We ran r2SCAN meta-GGA on trigonal magnesium titanium oxide Mg2TiO4 (#164) ([1-100], [0001] shear strain component = +4.5%) and found that its static relative permittivity is 10. When unstrained Mg2TiO4 (spinel, Fd-3m) is measured, the static permittivity is 14.51 (ceramic, at microwave frequency). When a Sn_Bi center in orthorhombic bismuth tungsten oxide Bi2W2O9 (#60) (at the chemical potential limit most favorable to the defect) is calculated with r2SCAN with HSE06 band edges, the ΔEf(q = +1) with the Fermi energy at the VBM is -1.07 eV, the ΔEf(q = 0) with the Fermi energy at the VBM is 1.41 eV and the ΔEf(q = -1) with the Fermi energy at the VBM is 3.60 eV. When monoclinic scandium vanadium oxide ScV3O9 (#11) (spin-unpolarized) is calculated with HSE06 hybrid DFT, the V/N is 10 Å^3/atom. When FeO8RbSi3 feldspar (#2) is calculated with HSE06 hybrid DFT, the magnitude of the largest Fe magnetic moment within atomic spheres is 3.87 μ_B and the magnitude of the largest O magnetic moment within atomic spheres is 0.13 μ_B. When hexagonal scandium zinc nitride Sc3ZnN (#176) is calculated with r2SCAN meta-GGA (remark: doubtful), the room-temperature resistivity is 76 μΩ·cm. When the (110) surface of Ni3Al7 (Im-3m) (ending in Ni over Al) is calculated with r2SCAN meta-GGA, the WF is 4.4 eV. We ran r2SCAN meta-GGA on monoclinic Mn2Pt4Zn3 intermetallic (#12) and found that its 3d-projected local density of states at the Fermi level per eV per manganese atom is 0.22, its 5d-projected local density of states at the Fermi level per eV per platinum atom is 0.18 and its 3d-projected local density of states at the Fermi level per eV per zinc atom is 0.009. When a (010) slab of monoclinic Fe6Ga2Al intermetallic (#12) is calculated with r2SCAN meta-GGA, the WF is 4.7 eV. When monoclinic sodium iron indium oxide Na2FeInO4 (#10) is calculated with r2SCAN+U, the mh* along b is 0.64 mₑ. We ran r2SCAN meta-GGA on orthorhombic Mg2MoGa3 intermetallic (#63) and found that its absolute value of the nuclear quadrupole coupling constant of molybdenum is 0.741 MHz and its highest nuclear quadrupole resonance frequency of molybdenum is 0.196 MHz. When copper(100) (Fm-3m)/dysprosium oxide (110) (Ia-3) is calculated with r2SCAN+rVV10 with HSE06 band edges (remark: this method failed a lab check: a barrier's change between two metals on one substrate; 4f levels left out), the electron barrier height is 2.04 eV and the hole barrier height is 3.45 eV. We ran r2SCAN meta-GGA on RhPt3Al4 (R3) and found that its stiffness matrix element C11 is 300 GPa, its stiffness matrix element C12 is 152 GPa, its stiffness matrix element C13 is 155 GPa, its stiffness matrix element C33 is 289 GPa, its stiffness matrix element C44 is 69.8 GPa and its stiffness matrix element C14 is -2.1 GPa. We ran r2SCAN, from the Fermi surface on tetragonal CHf4N3 (#123) and found that its average plasma frequency is 7.26 eV. When La2SiO4(CN2) (P-1) is calculated with r2SCAN meta-GGA, the enthalpy of formation is -2.6 eV atom⁻¹. We ran r2SCAN+SOC on tetragonal Co5PdPt2 intermetallic (#139) and found that its spin part of the magnetisation is 1.28 T. When AlZrMoS5 (P3) is calculated with r2SCAN+rVV10, the calculated electronic band gap is 0.0 eV. When monoclinic C20H18 (#5) is calculated with r2SCAN+SOC, the band gap Eg including spin-orbit coupling (r2SCAN) is 3.09 eV. When Si_Y–N_O in bixbyite O3Y2 is calculated with PBE0, the complex binding energy for N_O^+3 + Si_Y^+1 -> (N_O-Si_Y)^+4 (energy cost of separating the pair) is 1.73 eV, the complex binding energy for N_O^+2 + Si_Y^+1 -> (N_O-Si_Y)^+3 (energy cost of separating the pair) is 1.28 eV, the complex binding energy for N_O^+1 + Si_Y^+1 -> (N_O-Si_Y)^+2 (energy cost of separating the pair) is 1.39 eV, the complex binding energy for N_O^0 + Si_Y^+1 -> (N_O-Si_Y)^+1 (energy cost of separating the pair) is 0.84 eV, the complex binding energy for N_O^-1 + Si_Y^+1 -> (N_O-Si_Y)^0 (energy cost of separating the pair) is 0.95 eV and the complex binding energy for N_O^-1 + Si_Y^-1 -> (N_O-Si_Y)^-2 (energy cost of separating the pair) is 0.53 eV. When P21/m Ir4Si5(001) on F-43m GaAs(100) is calculated with r2SCAN+rVV10, the shortest interatomic distance across the interface is 2.42 Å. When triclinic C16H28CuN2O10S4 (#2) is calculated with r2SCAN+rVV10, the magnetization M is 0.0 μB/atom. We ran HSE06 hybrid DFT on orthorhombic Cs2Se2TeTi (#63) and found that its calculated minimum direct band gap is 1.70 eV, its calculated band gap in the presence of spin-orbit coupling is 1.65 eV and its calculated Eg^dir (with SOC) is 1.65 eV. We ran r2SCAN+rVV10 on rhombohedral P2S6Si (#146) and found that its stiffness matrix element C15 is 1.9 GPa. When hexagonal barium lanthanum silicide BaLa2Si6 (#191) is calculated with r2SCAN meta-GGA, the lightness (L*) is 80, the CIE a* is -1, the CIELAB yellow-blue coordinate b* is 12 and the C*ab is 12. When rhombohedral aluminum neptunium oxide AlNpO3 (#167) is calculated with r2SCAN meta-GGA, the E above hull is 0.0 meV/atom, the cohesive energy is 6.74 eV atom⁻¹, the mass per unit volume is 9.78 g/cm³ and the formation energy with SOC is -3.392 eV atom⁻¹.